Calculated properties

r2SCAN run on SnMg2La [P4/mmm] finished: reflectance (450 nm) = 54 %, reflectance (550 nm) = 61 %, reflectance (633 nm) = 62 %, reflectance (650 nm) = 61 %